Simulation summary

According to r2SCAN, Pd and Si on each other's sites in YPd2Si2 (I4/mmm) (charge: 0) has an energy required to interchange two atoms on nearby lattice sites of 1.77 eV.